{"formula": "Se2O5", "sg": "P21/c", "xc": "r²SCAN+rVV10 and r²SCAN", "strongest infrared line [cm-1]": 668, "strongest infrared line's intensity [km/mol]": 705, "total infrared intensity [km/mol]": 4511, "highest polar longitudinal frequency [cm-1]": 1030}